Simulation summary

orthorhombic Cr2Ga6Zr3 (space group Pmmn), j: 0.35, double counting: fixed, bands: pbesol, kelvin: 600 by PBEsol+DMFT at 600 K with J = 0.35 eV and a fixed double counting, paramagnetic => band gap of the paramagnetic state from DMFT 0.0 eV, DMFT mass enhancement 1.24, coefficient of the T-linear electronic heat capacity per formula unit in DMFT 16.9 mJ/(mol K²), largest long-lived local moment of the paramagnet along a single axis from dynamical mean-field theory 0.34 Bohr magnetons, largest unscreened (instantaneous) local moment along one axis within DMFT 1.85 Bohr magnetons
rhombohedral Mg2SSe (space group R3m) by DFT (r2SCAN) => phonon thermal conductivity κ_ph in the direction where it is highest, from the Boltzmann equation with r2SCAN at room temperature 22.38 W/(m·K), r2SCAN gain in phonon thermal conductivity at room temperature with all elements monoisotopic 7.1 %
Zn2(PO4)F (space group C2/c) by DFT (r2SCAN) => minimum phosphorus–oxygen bond distance d_min 1.54 Å, minimum zinc–fluorine bond distance d_min 1.98 Å
triclinic C6H12O6Re2S2 (space group P-1), pressurized to 2 GPa by hybrid DFT (HSE06) => calculated energy gap 3.16 eV